{"formula": "LiMgO4V", "sg": "Cmcm", "xc": "PBEsol", "conventional cell volume [Å³]": 299.5, "number of formula units Z": 4}
{"formula": "In2IrMg4Pd", "sg": "P-6m2", "xc": "r2SCAN", "conventional cell volume [Å³]": 156.3, "number of formula units Z": 1}
{"formula": "M-yttrium tantalate", "sg": "C2/c", "xc": "r2SCANh", "conventional cell volume (24 atoms) [Å³]": 292.6}
{"formula": "Na2NiSnO4", "sg": "P2/c", "xc": "r2SCAN+U", "conventional cell volume (16 atoms) [Å³]": 179.4}